Computed values

* M'-YTaO4 (space group P2/c), Zr on Y's site: r2SCAN with HSE06 band edges luminescence band width at room temperature for capture of a hole by the defect with charge 0 0.63 eV
* perovskite-type TmRh3B: r2SCAN K0 202 GPa
* Y3GaO6 (space group Cmc21): r2SCAN EFG tensor eigenvalue Vzz for Ga -4.66 ×10²¹ V/m², asymmetry parameter η of the Ga EFG tensor 0.32, magnitude of the Ga quadrupole coupling constant 19.3 MHz, highest nuclear quadrupole resonance frequency of gallium 9.80 MHz
* NaTlGa2Cl8 (space group R-3): r2SCAN+rVV10 average Bader volume of Na 9.3 Å3, average Bader volume of Tl 32.3 Å3, average Bader volume of Ga 10.8 Å3, average Bader volume of Cl 31.1 Å3
* MgPb2SnSe3S (space group Pm): r2SCAN average bond length from S to its 6 closest atoms 2.939 angstrom, average bond length from Se to its 6 closest atoms 3.003 angstrom
* ZrFe5 (space group P6/mmm): r2SCAN saturation magnetisation μ_0M_s 1.59 T, spin polarization at EF -30 %
* Sr3Au2In7 (100) surface (space group C2/m), 15.0 Å thick: BEEF-vdW (remark: doubtful: it includes the strain energy of another functional's geometry) surface energy σ 0.50 J m-2
* La3CSb (10-10) surface (space group P63/mmc), 6.0 Å thick: HSE06 calculated E_gap 0.00 eV
* ScGa2AlO6 (space group C2/c): HSE06 calculated smallest direct gap 5.08 eV, calculated E_gap with SO coupling 5.00 eV
* HBO2 (space group P21/c), holes: HSE06 + spin-orbit coupling (remark: The holes are so heavy that they may hop rather than move in bands, which the calculation assumes) absolute Seebeck coefficient S(T = 600 K) at doping level N = 1e+18 cm⁻³ 848 uV/K, absolute Seebeck coefficient S(T = 600 K) at doping level N = 1e+19 cm⁻³ 650 uV/K, absolute Seebeck coefficient S(T = 600 K) at doping level N = 1e+20 cm⁻³ 452 uV/K, absolute Seebeck coefficient S(T = 600 K) at doping level N = 1e+21 cm⁻³ 254 uV/K
* ordered Hf1.5Zr2.5N (space group Ibam): r2SCAN lightness (L*) 77, a* coordinate in CIELAB color space 3, CIE b* 4, chroma C* 5
* Mg5Pd4Ni (101) surface (space group P4/mmm), 11.8 Å thick: MACE-MPA-0 (machine-learned potential) surface energy σ 1.44 J m-2
* ordered PtI1.25Br0.75 (space group P1): PBEsol polycrystalline shear modulus in the Voigt-Reuss-Hill approximation 7.69 GPa, E_Hill 18.78 GPa, highest Γ-point phonon frequency of the simulation cell 233.8 1/cm, mixing enthalpy with respect to P21/c PtI2 and P21/c PtBr2 5.548 meV/atom, isotropic Poisson ratio (VRH) 0.221, polycrystalline longitudinal sound velocity 1.691 km/s
* Cu8Se3S3 (space group R-3m): r2SCAN average net Bader charge per Cu atom 0.54 e, average net Bader charge per Se atom -0.60 e, average net Bader charge per S atom -0.84 e
* half-Heusler ZrIrAs (space group F-43m): HSE06 calculated smallest direct gap 1.06 eV, calculated E_gap with SO coupling 0.87 eV, calculated SOC-corrected minimum direct gap 0.87 eV
* Tl9YTe6 (space group I4/m): r2SCAN+rVV10 average Bader volume of Tl 29.2 Å3, average Bader volume of Y 16.8 Å3, average Bader volume of Te 39.7 Å3